When TiV2CN2 in P-6m2 is calculated with GGA-PBEsol, the enthalpy of formation is -1.03 eV/atom.
When trigonal Zr₂TaC₂N in P-3m1 is calculated with r²SCAN, the enthalpy of formation is -1.31 eV/atom.
We ran r²SCAN on LiCuTe in F-43m and found that its enthalpy of formation is -0.62 eV/atom.
When hexagonal TiTe₂ in P6₃/mmc (NM calculation) is calculated with r2SCAN+rVV10, the enthalpy of formation is -0.73 eV/atom. As measured, TiTe2 (P-3m1) has a formation enthalpy of -50.9 kcal/mol.